First-principles data

r2SCAN+rVV10 gives AgScSnSe<sub>4</sub> (space group Imma, #74) an rms displacement of Ag along the a axis at 298 K of 0.171 Å, a √⟨u_b²⟩ of Ag at 298 K of 0.129 Å, a u<sub>rms</sub> of Ag along c at 298 K of 0.141 Å, an rms displacement of Sc along the a axis at 298 K of 0.126 Å, a √⟨u_b²⟩ of Sc at 298 K of 0.127 Å and a u<sub>rms</sub> of Sc along c at 298 K of 0.133 Å.
DFT (r2SCAN) gives Mg3InGaO6 (space group R3m) a u<sub>rms</sub> of O along c at 298 K of 0.077 Å and an O RMS displacement ⊥ c at 298 K of 0.076 Å.
r2SCAN+U predicts that MnCrSnO<sub>6</sub> (space group P4<sub>2</sub>nm, #102) has a u<sub>rms</sub> of O along c at 298 K of 0.062 Å and an O RMS displacement ⊥ c at 298 K of 0.073 Å.
r2SCAN+U gives MgFeRhO<sub>4</sub> (space group P4<sub>1</sub>22, #91) a u<sub>rms</sub> of Mg along c at 298 K of 0.071 Å, a Mg RMS displacement ⊥ c at 298 K of 0.070 Å, a u<sub>rms</sub> of Fe along c at 298 K of 0.062 Å, a Fe RMS displacement ⊥ c at 298 K of 0.063 Å, a u<sub>rms</sub> of Rh along c at 298 K of 0.052 Å and a Rh RMS displacement ⊥ c at 298 K of 0.053 Å.